Calculations on Cu at the Ga position in β-gallium(III) oxide [C2/m] with the study of a defect (r²SCAN, along one configuration coordinate) yield a defect emission linewidth (FWHM) at T = 300 K of 0.57 eV and a Huang–Rhys parameter S of the defect center of 14.7.